DFT results

We ran LDA on AlB2-type vanadium diboride (P6/mmm) and found that its volume of the unit cell (Z = 1) is 22.70 Å³. We ran r2SCAN on ZrCo2Ag (P-1) and found that its unit cell volume is 714.7 Å³ and its number of atoms in the cell is 48.